Computed values

Compound & Space group & Theory & Remark & Result \\
\hline
hexagonal CuAlBi & P63mc, #186 & DFT-HSE06 & - & unit-cell volume 129.4 Å³; number of formula units Z 2 \\
Mg3Rh2Cu & Cmmm & DFT-r2SCAN & - & unit cell volume 177.4 Å³; number of formula units Z 2 \\
tetragonal LiBe2GaSe4 & I-4, #82 & DFT-HSE06 & - & volume of the unit cell (Z = 2) 314.6 Å³; volume per atom 19.66 Å³ \\
BaZrO3 & I4/mcm & rigid-ion Morse (force field) & doubtful & unit cell volume (20 atoms) 295.6 Å³ \\